We ran r²SCAN+rVV10 on amorphous GeAsSe (atomic ratio Ge:As:Se = 16:17:67) (remark: a learned potential made the glass; its conductivities tend to be high) and found that its Cahill-Pohl minimum thermal conductivity at 300 K is 0.25 W/(m K), its Cahill-Pohl minimum thermal conductivity at high temperature is 0.25 W/(m K), its longitudinal speed of sound is 2.12 km/s and its transverse speed of sound is 1.12 km/s.
We ran r²SCAN+rVV10 on amorphous In₃₅.₁W₃.₁O₆₁.₈ (remark: a learned potential made the glass) and found that its Cahill-Pohl minimum thermal conductivity at 300 K is 0.87 W/(m K), its Cahill-Pohl minimum thermal conductivity at high temperature is 0.96 W/(m K), its longitudinal speed of sound is 4.84 km/s and its transverse speed of sound is 2.39 km/s.
We ran r²SCAN+rVV10 on amorphous Si38H35N27 at 2.098 g/cm³ (remark: a learned potential made the glass) and found that its Cahill-Pohl minimum thermal conductivity at 300 K is 1.3 W/(m K), its Cahill-Pohl minimum thermal conductivity at high temperature is 1.6 W/(m K), its longitudinal speed of sound is 7.01 km/s and its transverse speed of sound is 4.11 km/s.
When amorphous GeTeS (atomic ratio Ge:Te:S = 15:50:35) is calculated with r²SCAN+rVV10 (remark: a learned potential made the glass; the alloy has partly unmixed; its conductivities tend to be high), the Cahill-Pohl minimum thermal conductivity at 300 K is 0.26 W/(m K), the Cahill-Pohl minimum thermal conductivity at high temperature is 0.27 W/(m K), the longitudinal speed of sound is 2.30 km/s and the transverse speed of sound is 1.26 km/s.